First-principles data

Cs3La2Br9 (R-3c, #167) was studied in r2SCAN+rVV10, where its unit cell volume (hexagonal axes) equals 3226 Å³ and its number of atoms in the cell equals 84.
Within r2SCAN+rVV10, PtGa2SiS6 (P-1, #2) is found to have a unit cell volume of 1691 Å³, a number of atoms in the cell of 80 and a volume per atom of 21.14 Å³.
SrZrAsN (P4/nmm) was studied in r²SCAN, where its unit cell volume equals 180.6 Å³ and its number of formula units Z equals 2.
Within r²SCAN, Ba3Pt2TiO9 (P63/mmc, #194) is found to have a unit cell volume of 407.7 Å³ and a number of formula units Z of 2.
Within r²SCAN, Mg2GeSe4 (I-42m, #121) is found to have a unit cell volume (14 atoms) of 387.5 Å³.
Ag2Bi4Se7 (P-3m1, #164) was studied in r2SCAN+D4, where its unit cell volume (Z = 1) equals 364.7 Å³.
LiMnWCl6 (P312, #149) was studied in r2SCAN+U, where its unit cell volume equals 203.1 Å³ and its number of atoms in the cell equals 9.
nickel monoboride (I41/amd, #141) was studied in r2SCAN+rVV10, where its unit cell volume equals 125.8 Å³, its number of formula units Z equals 8 and its volume per atom equals 7.863 Å³.
SiS2 (C2221) was studied in PBEsol, where its unit cell volume (24 atoms) equals 563.7 Å³.
Within PBEsol, Ti5Ge3 (P63/mcm, #193) is found to have a unit cell volume of 250.9 Å³ and a number of formula units Z of 2.
C50H56F4N4O2 (P-1, #2) was studied in rVV10, where its unit cell volume equals 1022 Å³ and its number of atoms in the cell equals 116.
Within r²SCAN, Gd2Th2UO10 (Immm, #71) is found to have a unit cell volume (Z = 2) of 408.3 Å³.
Within r²SCAN, Gd3Ag3Ge2Si (P-62m) is found to have a unit cell volume (Z = 1) of 187.5 Å³ and a volume per atom of 20.83 Å³.
palladium (Fm-3m, #225) was studied in PBE, where its unit cell volume equals 61.17 Å³ and its number of atoms in the cell equals 4.
Within r²SCAN, AlGeP (P3m1, #156) is found to have a unit cell volume (Z = 2) of 128.0 Å³.
Within HSE06+D3, chalcopyrite silver gallium sulfide is found to have a unit cell volume of 333.8 Å³, a number of formula units Z of 4 and a volume per atom of 20.86 Å³.
ScIn2AlN4 (R3m, #160) was studied in mBEEF, where its unit cell volume (hexagonal axes) equals 269.3 Å³ and its number of formula units Z equals 3.
ordered CaS0.5Se0.5 (P-6m2, #187) was studied in PBE+D3, where its unit cell volume (4 atoms) equals 118.7 Å³.
Within PBE, alpha-cristobalite SiO2 (P43212) is found to have a unit cell volume of 184.4 Å³, a number of formula units Z of 4 and a volume per atom of 15.36 Å³.
SiIn (P63mc) was studied in PBEsol, where its unit cell volume equals 103.7 Å³, its number of atoms in the cell equals 4 and its volume per atom equals 25.92 Å³.
V2Ru2SbAs (Pm) was studied in r²SCAN, where its unit cell volume equals 407.0 Å³, its number of atoms in the cell equals 24 and its volume per atom equals 16.96 Å³.
Within r²SCAN, CuGe2 (Cmcm) is found to have a unit cell volume of 227.5 Å³, a number of atoms in the cell of 12 and a volume per atom of 18.96 Å³.
Mg7In (Fm-3m) was studied in SOGGA, where its unit cell volume equals 716.8 Å³ and its number of atoms in the cell equals 32.
AgSe (Fm-3m, #225) was studied in PET-OMat-S (machine-learned potential), where its unit cell volume (Z = 4) equals 168.2 Å³ and its volume per atom equals 21.02 Å³.